Computed values

Mo2CSi (Pmn21) by r2SCAN => unit cell volume (8 atoms) 103.0 Å³
GeO8Si2Sn (C2) by PBEsol => unit cell volume 368.4 Å³, number of formula units Z 2, volume per atom 15.35 Å³
Hg4Pb2STe5 (P3m1) by r2SCAN+rVV10+SOC => unit cell volume 429.9 Å³, number of formula units Z 1, volume per atom 35.83 Å³
S8TaW3 (Cm) by r2SCAN+rVV10 => unit cell volume (24 atoms) 438.8 Å³
B4N3P (Amm2) by PBEsol => unit cell volume 116.6 Å³, number of atoms in the cell 16
FeRu2V5 (I4/mmm) by PBEsol => unit cell volume 200.1 Å³, number of formula units Z 2
LiHF2 (R-3m) by PBE => unit cell volume (hexagonal axes) 106.7 Å³, number of formula units Z 3
Fe2MnNi5 (I4/mmm) by PBEsol => unit cell volume (Z = 2) 173.2 Å³
CsCl-type InPd by HSEsol => unit cell volume 33.85 Å³, number of formula units Z 1
SSe3W2 (Pmm2) by rev-vdW-DF2 => unit cell volume 239.7 Å³, number of formula units Z 2, volume per atom 19.97 Å³
AlLi3S3 (C222_1) by r2SCAN+rVV10 => unit cell volume (Z = 4) 496.2 Å³, volume per atom 17.72 Å³
Be3HgTe4 (P-43m) by HSE06 => unit cell volume 202.5 Å³, number of atoms in the cell 8, volume per atom 25.32 Å³
1T-PtSe2 (P-3m1) by PBE+D3(BJ) => unit cell volume 59.19 Å³, number of formula units Z 1
CNbW (P3m1) by PET-MAD-S 1.6 (machine-learned potential) => unit cell volume 39.56 Å³, number of formula units Z 1, volume per atom 13.19 Å³
Mo7N24 (Im-3m) by r2SCAN => unit cell volume (62 atoms) 1101 Å³, volume per atom 17.76 Å³
Br3CsIn (Imm2) by r2SCAN => unit cell volume 899.5 Å³, number of formula units Z 4, volume per atom 44.97 Å³
As2B3InSb2 (C2) by PET-OMat-S (machine-learned potential) => unit cell volume (16 atoms) 312.1 Å³
AlAsGa2Sb2 (Imm2) by WC => unit cell volume (12 atoms) 324.2 Å³, volume per atom 27.02 Å³
BaMnO6Os (P-31c) by PET-OMat-S (machine-learned potential) => unit cell volume 272.7 Å³, number of formula units Z 2
AlGaIn2O6 (R3) by MACE-MPA-0 (machine-learned potential) => unit cell volume (hexagonal axes) 335.5 Å³, number of formula units Z 3
delafossite CuN2Ta by r2SCAN => unit cell volume (hexagonal axes, 12 atoms) 148.4 Å³
BiCaSr (I4/mmm) by r2SCAN => unit cell volume (12 atoms) 436.1 Å³
AlAsClIn (R3m) by optB88-vdW => unit cell volume (hexagonal axes) 354.7 Å³, number of atoms in the cell 12
AsCa4ClSe2 (I4/mmm) by vdW-DF => unit cell volume (16 atoms) 442.1 Å³
Ac2NaSe6U (R3) by r2SCAN+rVV10 => unit cell volume (hexagonal axes) 930.3 Å³, number of formula units Z 3
rocksalt AgCl by SCAN => unit cell volume 167.4 Å³, number of atoms in the cell 8
CuNi15O48Sr16 (P-1) by r2SCAN+U => unit cell volume (Z = 1) 958.4 Å³
Ni18Pd3Ta7 (P2_1/m) by r2SCAN => unit cell volume (56 atoms) 701.7 Å³
Pt2CrAl (I4/mmm) by r2SCAN => unit cell volume 116.0 Å³, number of atoms in the cell 8
O2SSb2 (Pnnm) by r2SCAN+D3(BJ)-ATM => unit cell volume (10 atoms) 170.0 Å³
Lu2O8TiU (I-4) by HSE06 => unit cell volume (Z = 2) 286.1 Å³, volume per atom 11.92 Å³
AsGa2InP2 (I-4m2) by BEEF-vdW => unit cell volume 286.4 Å³, number of formula units Z 2, volume per atom 23.87 Å³